ordered Hf1.5Zr0.5N (C2/m, No. 12) by DFT-r2SCAN -> unit-cell volume (24 atoms) 377.5 Å³
AuAlSe2 (R3m) by DFT-r2SCAN -> unit cell volume (hexagonal axes, 12 atoms) 309.8 Å³
HfTiS2Se2 (P2/m) by rev-vdW-DF2 -> cell volume 131.2 Å³, number of atoms in the cell 6
ordered In0.25Ga0.75P0.75As0.25 (Cm, No. 8) by DFT (LDA) -> unit cell volume (16 atoms) 345.0 Å³
Ca5In (C2/m, No. 12) by HSEsol -> volume of the unit cell 442.9 Å³, number of atoms in the cell 12
Mg3AuAg2 (P4/mmm, No. 123) by DFT-PBEsol -> unit cell volume (Z = 1) 105.1 Å³, volume per atom 17.51 Å³
Cs2RbKV2O7 (C2/m, No. 12) by DFT-r2SCAN -> unit cell volume (Z = 2) 519.2 Å³, volume per atom 19.97 Å³
Rh2TlBi (P-6m2) by DFT-r2SCAN -> volume of the unit cell 82.32 Å³, number of formula units Z 1, volume per atom 20.58 Å³
CsBaF3 (Pnma) by DFT-r2SCAN -> conventional cell volume 492.6 Å³, number of atoms in the cell 20
GdGaAl3 (I4mm, No. 107) by SevenNet-l3i5 (machine-learned potential) -> cell volume 196.6 Å³, number of formula units Z 2
Ba2CeMoS6 (P4/mmm, No. 123) by DFT-PBEsol -> volume of the conventional unit cell (10 atoms) 251.2 Å³
In2Ga4Te3SSe2 (Cm, No. 8) by r2SCAN+rVV10+SOC -> volume of the unit cell (Z = 2) 699.3 Å³, volume per atom 29.14 Å³
Y2HfNbO7 (Cm, No. 8) by DFT-PBE -> unit cell volume (Z = 4) 608.9 Å³
Li4TiTcO6 (C2/m, No. 12) by DFT-r2SCAN -> volume of the conventional unit cell (24 atoms) 209.8 Å³
BaSi6N8 (Imm2, No. 44) by DFT-r2SCAN -> unit-cell volume (30 atoms) 359.2 Å³
NbPdGe (P63/mmc, No. 194) by DFT-PBEsol -> conventional cell volume (6 atoms) 93.20 Å³